Simulation summary

r2SCAN with the coupling to phonons run on Mg2Ga5 [I4/mmm] finished: r2SCAN Sommerfeld coefficient = 4.67 mJ/(mol K²)
r2SCAN with the coupling to phonons run on TaZr₇N₈ [No. 194] finished: r2SCAN Sommerfeld coefficient = 17.43 mJ/(mol K²)
r2SCAN with the coupling to phonons run on TcMo₂ [No. 131] finished: r2SCAN Sommerfeld coefficient = 13.58 mJ/(mol K²)
r2SCAN with the coupling to phonons run on Tc₄ZrGe₃ [No. 229] finished: r2SCAN Sommerfeld coefficient = 19.77 mJ/(mol K²)
r2SCAN with the coupling to phonons run on Pd2AsSe [P21/c] finished: r2SCAN Sommerfeld coefficient = 7.63 mJ/(mol K²)
r2SCAN with the coupling to phonons run on Heusler SnPd₂Dy finished: r2SCAN Sommerfeld coefficient = 10.96 mJ/(mol K²)
r2SCAN with the coupling to phonons run on TlEr [No. 63] finished: r2SCAN Sommerfeld coefficient = 4.74 mJ/(mol K²)